According to PET-OMat-S (machine-learned potential), Na3CuCl4 (space group I-42m) has a bulk modulus of 23 GPa.
At the hybrid DFT (HSE06) level, Sn on the Ga site next to Sn on the Ga site in monoclinic Ga2O3 (remark: shallow levels aren't counted) shows a sole stable charge state q of 2 e.
At the DFT (r2SCAN) level, Cs2SnCl4I2 (space group I4/mmm) shows an ε∞ (isotropic average) of 3.181 and a long-wavelength index of refraction (isotropic average) of 1.784.
According to DFT (r2SCAN), ThPt2Zn4 (space group P4_2/mnm) has a heat of formation of -0.73 eV atom⁻¹.
At the DFT (PBEsol) level, Ag2HgSbTe4 (space group I-42m) shows an average volume per atom of 33.6 A^3/atom.
According to DFT (r2SCAN), AlB2-type TiB2 (space group P6/mmm) (remark: metallic, and in good metals electrons carry most of the heat) has an electronic thermal conductivity from the Wiedemann–Franz law at room temperature of 110 W/(m K), a B/G of 0.98, a P-wave velocity VP of 11.7 km/s, a transverse wave speed cT of 7.68 km/s, a Debye-averaged speed of sound of 8.41 km/s, a Debye temperature θD of 1226 K and a minimum lattice thermal conductivity of 3.6 W/(m K). Experimentally, it has a longitudinal speed of sound of 11.3 km/s (ceramic, average over several tests, plate impact tests), a transverse speed of sound of 7450 m/s, or 7.45 km/s (ceramic, ultrasonic) and a Debye temperature of 820 K (calorimetric, low-temperature heat capacity).
According to r²SCAN+SOC, Al4Pt2GaGe (space group P-6m2) has a heat of formation of -0.32 eV atom⁻¹.
According to r²SCAN+rVV10, C6H5Cl3Se (space group P-1) has a me* at 2° from a of 0.44 m₀, a me* at 2° from b of 9.2 m₀ and an effective mass of electrons along the ab-plane normal of 33 m₀.